| Formula | Symmetry | System | Functional | Remark | Result |
|---|---|---|---|---|---|
| orthorhombic CsCdMoF₆ | Imma | - | r2SCAN+U | - | energy above hull 18 meV/atom; density 4.44 g/cm³ |
| TeSeO4 | P42/m | (110) surface | r2SCAN+rVV10 | - | surface energy 0.6 J/m² |
| monoclinic Ag₂Al₂TeS₃ | C2 | - | r2SCAN + SOC | - | valence spin splitting 110 meV; conduction spin splitting 0.00 meV; conduction spin splitting coefficient α 0.05 eV Å |
| tetragonal ErAu₄ | I4/m | - | r2SCAN | - | shear modulus 33.6 GPa; Young's modulus 92.8 GPa; Poisson ratio 0.38; density 16.9 g/cm³; hydrostatic bulk modulus 132 GPa; universal anisotropy index 1.3 |
| SnGeSe4 | P-42c | - | r2SCAN+rVV10 and r2SCAN | signs depend on the cell's orientation | piezoelectric strain coefficient (d14) 1.1 pC/N; piezoelectric strain coefficient (d36) 13.2 pC/N |
| Zr4P | Pm-3m | - | HSE06 | - | energy of formation -0.4 eV per atom |
| Ca5Si2N6 | C2/m | - | r2SCAN | - | elastic constant (C11) 178 GPa; elastic constant (C12) 50.4 GPa; elastic constant (C13) 90.3 GPa; elastic constant (C22) 182 GPa; elastic constant (C23) 56.7 GPa; elastic constant (C33) 195 GPa |
| hexagonal Ta₃AlB₈ | P6/mmm | - | r2SCAN | - | energy of formation -0.5 eV per atom |
| tetragonal LuAsO₄ | I4₁/amd | - | Boltzmann equation in r2SCAN | - | share of the lattice thermal conductivity that is tunnelling between modes at 300 K by the Boltzmann equation in r2SCAN 2.99 %; ratio of the best direction's lattice thermal conductivity to the worst's at 300 K by the Boltzmann equation in r2SCAN 1.28; lattice thermal conductivity in r2SCAN at 300 K in the worst direction 9.74 W/(m K); mean width of the phonons, as a share of their frequency, at 300 K by the Boltzmann equation in r2SCAN 1.39 %; mean lattice thermal conductivity at 300 K by the Boltzmann equation in r2SCAN 10.65 W/(m K) |
| 4H-SiC(0001) covered by CuZn | - | - | r2SCAN | - | interface energy 2.34 J/m² |
| C14 TiFe₂(0001) slab | - | a half layer of Fe termination above Ti | r2SCAN | - | tensile surface stress averaged over directions 1.7 N/m |
| Bi2Te3-type In₂Te₃ | R3̄m | Ta dopant on an In site, Ta doping level: 25% | MS1 | - | density of states within about 0.4 eV of the Fermi level 0.498 states/eV per atom |
| 4H-SiC | P63mc | B on C's site next to Be on Si's site | HSE06 | B_C–Be_Si can rearrange into a lower defect | transition level above valence band (-1/-2) 2.07 eV; transition level below conduction band (-1/-2) 1.07 eV; transition level above valence band (-2/-3) 3.01 eV; transition level below conduction band (-2/-3) 0.13 eV |
| tetragonal ThRhSiH | P4/nmm | - | r2SCAN | - | states at the Fermi level per eV per atom of its element (Th 6d) 0.53; states at the Fermi level per eV per atom of its element (Th 5f) 0.18; states at the Fermi level per eV per atom of its element (Rh 4d) 0.52; states at the Fermi level per eV per atom of its element (Si 3p) 0.20; states at the Fermi level per eV per atom of its element (H 1s) 0.011 |
| orthorhombic Zn₅Ga₂Al | Pbam | - | r2SCAN | - | interband ε2 (3 eV) 8.8; interband ε2 (5 eV) 1.4 |
| Y2Pt3AuSi4 | P-4m2 | - | r2SCAN | - | mean Bader basin volume (Y) 15.1 Å³; mean Bader basin volume (Pt) 24.8 Å³; mean Bader basin volume (Au) 21.6 Å³; mean Bader basin volume (Si) 12.2 Å³ |
| HfZrO₄ | P2₁/c | - | PBEsol | - | lowest optical phonon at the zone centre (negative if imaginary) 87.46 cm⁻¹; mean lattice thermal conductivity at 300 K 13.99 W/(m K); mean lattice thermal conductivity at 300 K with a single isotope of each element 14.10 W/(m K) |
| Fe₃Pt₂ | - | thin (001)-oriented layer, ~9 Å thick ({100} of the parent cubic lattice) | PBEsol | - | work function 4.6 eV |
| a-Ti–O (33.3 at.% Ti and 66.7 at.% O) | - | Si dopant on a Ti site | HSE06 | this method failed its lab check; a learned potential made the glass | standard deviation over sites of the transition level above valence band (+1/0) 0.14 eV |
| CdZn4Se5 | R3m | In on Cd's site, in the growth that favours it most | r2SCAN with HSE06 band edges | - | formation energy with Fermi level in mid gap -0.21 eV |
| orthorhombic CoPt₂Zn | Cmmm | - | r2SCAN + SOC | - | magnetic anisotropy constant 1.50 MJ/m³; magnetic anisotropy energy 0.52 meV per magnetic atom |
| rhombohedral CeY₃Ru₃ | R3m | - | r2SCAN | - | states at the Fermi level 0.52 per eV per atom |
| monoclinic Na₄Tl₃AgO₈ | C2/m | - | r2SCAN | - | energy of formation -1.1 eV per atom |
| orthorhombic In₂AsP | Imma | - | PBEsol | - | density of states within about 0.4 eV of the Fermi level 0.451 states/eV per atom; energy relative to the P4/nmm order 0.897 meV/atom |
| orthorhombic V₅Ni | Cmmm | - | r2SCAN | - | lowest optical phonon at the zone centre (negative if imaginary) 143.3 cm⁻¹ |
| tetragonal B₇N₅P₂ | I4̄m2 | - | HSE06 | - | calculated smallest direct gap 2.007 eV |
| tetragonal In₂Ga₈Al | P4/mmm | - | r2SCAN | - | absorption of a small sphere in water (400 to 700 nm) 4.7 μm²/μm³; absorption of a small sphere in water (700 to 1350 nm) 1.2 μm²/μm³ |
| rhombohedral BiSb₃Te₆ | R3̄m | antisite Te on the Sb sublattice, growth conditions giving the lowest defect formation energy | r2SCAN+rVV10 with HSE06 band edges | further charges may be stable | formation energy with Fermi level in mid gap 0.66 eV |
| tetragonal TiWMn₂ | P4/mmm | - | r2SCAN | - | interband ε2 (0.5 eV) 6.0; interband ε2 (0.75 eV) 7.5; interband ε2 (1 eV) 15; interband ε2 (1.25 eV) 25; interband ε2 (1.5 eV) 37; interband ε2 (2 eV) 46 |
| WFe14Si | Cmmm | - | r2SCAN | - | states at the Fermi level per eV per atom of its element (W 5d) 0.69; states at the Fermi level per eV per atom of its element (Fe 3d) 0.52; states at the Fermi level per eV per atom of its element (Si 3p) 0.16 |
| orthorhombic La₁₁Rh₄In₉ | Cmmm | - | r2SCAN | - | mean Bader basin volume (La) 24.6 Å³; mean Bader basin volume (Rh) 25.5 Å³; mean Bader basin volume (In) 32.8 Å³ |
| LaZn2 | P-62m | - | r2SCAN | - | electrons per atom (filled shells, La 5d) 2.9; band centre from the Fermi level (filled shells, La 5d) -1.69 eV; electrons per atom (filled shells, La 4f) 0.2; band centre from the Fermi level (filled shells, La 4f) -1.02 eV; electrons per atom (filled shells, Zn 3d) 9.9; band centre from the Fermi level (filled shells, Zn 3d) -7.20 eV |